DFT results

With PBEsol, we obtain for orthorhombic Cu2GeSTe2 (space group Imm2, no. 44) a frequency of the lowest Γ-point optical mode (negative values denote imaginary frequencies) of 50.64 cm-1. With r2SCAN, we obtain for Mg2Hg4Se5S (space group Cm) (+1.5% biaxial strain in the (100) plane, other dimensions held) a frequency of the lowest Γ-point optical mode (negative values denote imaginary frequencies) of 23.82 cm-1. Calculations on tetragonal KP3 (space group I4/mcm, no. 140) with r2SCAN yield a frequency of the lowest Γ-point optical mode (negative values denote imaginary frequencies) of 26.53 cm-1, a ⟨ε∞⟩ of 5.133 and a polarization-averaged long-wavelength refractive index of 2.266. Calculations on full-Heusler TiNi2In with r2SCAN yield a frequency of the lowest Γ-point optical mode (negative values denote imaginary frequencies) of 119.8 cm-1. With r2SCAN, we obtain for tetragonal Y4PdZn (space group P4/mmm, no. 123) a frequency of the lowest Γ-point optical mode (negative values denote imaginary frequencies) of 58.03 cm-1. Calculations on rock-salt ScSe (biaxially strained by +1% in the (001) plane) with HSE06 yield a frequency of the lowest Γ-point optical mode (negative values denote imaginary frequencies) of 231.3 cm-1. With PBEsol, we obtain for tetragonal MoRu2Si (space group P4/mmm, no. 123) a frequency of the lowest Γ-point optical mode (negative values denote imaginary frequencies) of 141.4 cm-1. Calculations on tetragonal LaLuCu2O2Te2 (space group P4mm, no. 99) with r2SCAN yield a frequency of the lowest Γ-point optical mode (negative values denote imaginary frequencies) of 36.59 cm-1. With MACE-MPA-0 (machine-learned potential), we obtain for tetragonal Zr2Au3 (space group P4/nmm, no. 129) a frequency of the lowest Γ-point optical mode (negative values denote imaginary frequencies) of 41.79 cm-1. With r2SCAN+rVV10, we obtain for trigonal SnHfS2Se2 (space group P3m1, no. 156) (using the SnPtS2Se2 cell parameters) a frequency of the lowest Γ-point optical mode (negative values denote imaginary frequencies) of 21.28 cm-1. With Stillinger-Weber (force field), we obtain for trigonal Cd3Zn3S4Te2 (space group P3m1, no. 156) a frequency of the lowest Γ-point optical mode (negative values denote imaginary frequencies) of 37.11 cm-1. Calculations on cubic Ge5SiN8 (space group F-43m, no. 216) (biaxially strained by -0.75% in the (111) plane) with r2SCAN yield a frequency of the lowest Γ-point optical mode (negative values denote imaginary frequencies) of 151.9 cm-1, a Tr(κL)/3 at 300 K of 53.84 W/m-K, a phonon thermal conductivity perpendicular to the c-axis at 300 K of 53.68 W/m-K, a lattice contribution to the c-axis thermal conductivity at 300 K of 54.17 W/m-K and an average κL at 300 K (isotopically pure) of 57.08 W/m-K. With SevenNet-l3i5 (machine-learned potential), we obtain for PbTaNO2 (space group P4mm) a frequency of the lowest Γ-point optical mode (negative values denote imaginary frequencies) of -62.34 cm-1. With PET-MAD-S 1.6 (machine-learned potential), we obtain for tetragonal TaRu5Si4 (space group P4/mmm, no. 123) (at 2 GPa) a frequency of the lowest Γ-point optical mode (negative values denote imaginary frequencies) of 57.67 cm-1. With PET-OMAD-S (machine-learned potential), we obtain for rhombohedral In3Al2NSb4 (space group R3m, no. 160) a frequency of the lowest Γ-point optical mode (negative values denote imaginary frequencies) of 24.10 cm-1. Calculations on hexagonal Ni3In2Ge (space group P6/mmm, no. 191) (biaxially strained by -2.4% in the (11-20) plane) with HSE06 yield a frequency of the lowest Γ-point optical mode (negative values denote imaginary frequencies) of -38.22 cm-1. Calculations on monoclinic MgZn3Se2Te2 (space group Pm, no. 6) (using the CdZn3Se2Te2 cell parameters) with PBEsol yield a frequency of the lowest Γ-point optical mode (negative values denote imaginary frequencies) of 42.88 cm-1. With PBEsol, we obtain for HP-Bi2O3 (space group P31c) (+0.8% biaxial strain in the (0001) plane) a frequency of the lowest Γ-point optical mode (negative values denote imaginary frequencies) of 39.41 cm-1, a ⟨ε∞⟩ of 7.604, a polarization-averaged long-wavelength refractive index of 2.757 and a birefringence (ne − no) of 0.023. In experiments on unstrained Bi2O3 (α (bismite), P21/c), the refractive index is 2.42 (at 589 nm). With PBEsol, we obtain for trigonal Th2NAsO (space group P3m1, no. 156) (+1.5% biaxial strain in (0001), no Poisson relaxation) a frequency of the lowest Γ-point optical mode (negative values denote imaginary frequencies) of 88.78 cm-1. With LDA+SOC, we obtain for tetragonal CaMgPH (space group P4/nmm, no. 129) a frequency of the lowest Γ-point optical mode (negative values denote imaginary frequencies) of 105.9 cm-1. Calculations on fluorite-type AuIn2 with PBEsol yield a frequency of the lowest Γ-point optical mode (negative values denote imaginary frequencies) of 117.2 cm-1. Calculations on HfZn3 (space group Pm-3m) with PBEsol yield a frequency of the lowest Γ-point optical mode (negative values denote imaginary frequencies) of 111.1 cm-1. Calculations on monoclinic W2GeSi3 (space group C2, no. 5) with MACE-MPA-0 (machine-learned potential) yield a frequency of the lowest Γ-point optical mode (negative values denote imaginary frequencies) of 111.8 cm-1. With r2SCAN, we obtain for cubic SnS2 (space group Fd-3m, no. 227) (-1.2% uniaxial strain parallel to [001]) a frequency of the lowest Γ-point optical mode (negative values denote imaginary frequencies) of 62.69 cm-1. Calculations on gamma-H4NBr with PBEsol+D3 yield a frequency of the lowest Γ-point optical mode (negative values denote imaginary frequencies) of 79.07 cm-1. Calculations on tetragonal AgZnAsO4 (space group I-4, no. 82) with PBEsol yield a frequency of the lowest Γ-point optical mode (negative values denote imaginary frequencies) of 44.16 cm-1. With r2SCAN, we obtain for monoclinic Rb2ThAu2S4 (space group C2/m, no. 12) a frequency of the lowest Γ-point optical mode (negative values denote imaginary frequencies) of 17.14 cm-1. Calculations on trigonal HgZn7S6Te2 (space group P3m1, no. 156) with PET-OMat-S+D3(BJ) (machine-learned potential) yield a frequency of the lowest Γ-point optical mode (negative values denote imaginary frequencies) of 21.10 cm-1, a Tr(κL)/3 at 300 K of 3.025 W/m-K, a phonon thermal conductivity perpendicular to the c-axis at 300 K of 3.819 W/m-K, a lattice contribution to the c-axis thermal conductivity at 300 K of 1.436 W/m-K and an average κL at 300 K (isotopically pure) of 3.096 W/m-K. With HSE06, we obtain for ZnAl (space group R-3m) a frequency of the lowest Γ-point optical mode (negative values denote imaginary frequencies) of 72.17 cm-1. With PBEsol, we obtain for YPdP (space group P63/mmc) (on the lattice of LaPdP) a frequency of the lowest Γ-point optical mode (negative values denote imaginary frequencies) of 68.90 cm-1. Calculations on rhombohedral In7As2Sb5 (space group R3m, no. 160) (-1.5% uniaxial strain parallel to [11-20]) with PET-MAD-S 1.6 (machine-learned potential) yield a frequency of the lowest Γ-point optical mode (negative values denote imaginary frequencies) of 20.98 cm-1. With PBEsol, we obtain for Ba2TaSnO6 (space group P4/mmm) a frequency of the lowest Γ-point optical mode (negative values denote imaginary frequencies) of -36.29 cm-1.